Computed values

r²SCAN+rVV10 and r²SCAN gives orthorhombic RbGeBr$_{3}$ (#33) a maximum longitudinal piezoelectric stress coefficient of 0.36 C/m², a maximum longitudinal piezoelectric coefficient d$_{33}$* of 12.9 pC/N, a maximum shear piezoelectric coefficient d of 20.9 pC/N, an absolute hydrostatic piezoelectric constant d$_{h}$ of 11.7 pC/N, a piezoelectric voltage constant g$_{33}$ maximized over crystal orientation of 152 mV m/N and a square of the maximum thickness-mode electromechanical coupling factor of 4.8 %.
r²SCAN+rVV10 and r²SCAN gives Te2SO7 (Pmn21) a maximum longitudinal piezoelectric stress coefficient of 0.95 C/m², a maximum longitudinal piezoelectric coefficient d$_{33}$* of 14.8 pC/N, a maximum shear piezoelectric coefficient d of 8.6 pC/N, an absolute hydrostatic piezoelectric constant d$_{h}$ of 20.6 pC/N, a piezoelectric voltage constant g$_{33}$ maximized over crystal orientation of 104 mV m/N and a square of the maximum thickness-mode electromechanical coupling factor of 11.3 %.